| Crystal | Symmetry | Theory | Remark | Undoped electrical conductivity over relaxation time along the a axis at 600 K [×10¹⁸ per Ω m s] | Undoped electrical conductivity over relaxation time along the a axis at 900 K [×10¹⁸ per Ω m s] | b-axis electrical conductivity per relaxation time σ/τ of the undoped material at 600 K [×10¹⁸ per Ω m s] | b-axis electrical conductivity per relaxation time σ/τ of the undoped material at 900 K [×10¹⁸ per Ω m s] | c-axis electrical conductivity per relaxation time σ/τ of the undoped material at 600 K [×10¹⁸ per Ω m s] | c-axis electrical conductivity per relaxation time σ/τ of the undoped material at 900 K [×10¹⁸ per Ω m s] |
|---|---|---|---|---|---|---|---|---|---|
| HfSnS3 | Pnma | r2SCAN + spin-orbit coupling | The undoped crystal's own electrons and holes change the coefficient by 10 μV/K or more up to 10¹⁸ per cm³ at 900 K, and the second set's often at heavier doping and lower temperature too. Those values hang on the gap, and on giving electrons and holes the same relaxation time. r2SCAN usually makes a gap too narrow. HSE06 gives these bands a gap of 1.67 eV | 2.4e-05 | 0.0022 | 8.2e-05 | 0.0088 | 1.3e-05 | 0.0013 |